[DFT (r2SCAN)] Co7Ni9 [Pm-3m, cubic]: volume-normalised absorption cross-section of a small spherical particle in water over 400–700 nm = 17 μm²/μm³, volume-normalised absorption cross-section of a small spherical particle in water over 700–1350 nm = 3.8 μm²/μm³
[DFT (r2SCAN)] CuInZr [F-43m, cubic]: volume-normalised absorption cross-section of a small spherical particle in water over 400–700 nm = 11 μm²/μm³, volume-normalised absorption cross-section of a small spherical particle in water over 700–1350 nm = 4.1 μm²/μm³
[DFT (r2SCAN)] CoFe3 [P4/mmm, tetragonal]: volume-normalised absorption cross-section of a small spherical particle in water over 400–700 nm = 14 μm²/μm³, volume-normalised absorption cross-section of a small spherical particle in water over 700–1350 nm = 5.8 μm²/μm³
[DFT (r2SCAN)] Ag3Sn [P-6m2]: volume-normalised absorption cross-section of a small spherical particle in water over 400–700 nm = 13 μm²/μm³, volume-normalised absorption cross-section of a small spherical particle in water over 700–1350 nm = 1.9 μm²/μm³
[DFT (r2SCAN)] Ca2Ir5Ga4 [Fmmm]: volume-normalised absorption cross-section of a small spherical particle in water over 400–700 nm = 21 μm²/μm³, volume-normalised absorption cross-section of a small spherical particle in water over 700–1350 nm = 4.8 μm²/μm³
[DFT (r2SCAN)] Al2BaMgSn [Imm2, orthorhombic]: volume-normalised absorption cross-section of a small spherical particle in water over 400–700 nm = 12 μm²/μm³, volume-normalised absorption cross-section of a small spherical particle in water over 700–1350 nm = 5.1 μm²/μm³
[DFT (r2SCAN)] AlAu2La [R-3m, rhombohedral]: volume-normalised absorption cross-section of a small spherical particle in water over 400–700 nm = 28 μm²/μm³, volume-normalised absorption cross-section of a small spherical particle in water over 700–1350 nm = 5.5 μm²/μm³
[DFT (r2SCAN)] Mo9W2 [C2/m, monoclinic]: volume-normalised absorption cross-section of a small spherical particle in water over 400–700 nm = 9.0 μm²/μm³, volume-normalised absorption cross-section of a small spherical particle in water over 700–1350 nm = 4.8 μm²/μm³
[DFT (r2SCAN)] BaRhSn2 [Cmcm, orthorhombic]: volume-normalised absorption cross-section of a small spherical particle in water over 400–700 nm = 19 μm²/μm³, volume-normalised absorption cross-section of a small spherical particle in water over 700–1350 nm = 9.8 μm²/μm³
[DFT (r2SCAN)] Mn2RhSi [I-4m2, tetragonal]: volume-normalised absorption cross-section of a small spherical particle in water over 400–700 nm = 11 μm²/μm³, volume-normalised absorption cross-section of a small spherical particle in water over 700–1350 nm = 3.7 μm²/μm³
[DFT (r2SCAN)] Hf3C2O [C2/m]: volume-normalised absorption cross-section of a small spherical particle in water over 400–700 nm = 31 μm²/μm³, volume-normalised absorption cross-section of a small spherical particle in water over 700–1350 nm = 5.6 μm²/μm³
[DFT (r2SCAN)] NiSiTa4 [P4/mcc, tetragonal]: volume-normalised absorption cross-section of a small spherical particle in water over 400–700 nm = 11 μm²/μm³, volume-normalised absorption cross-section of a small spherical particle in water over 700–1350 nm = 3.8 μm²/μm³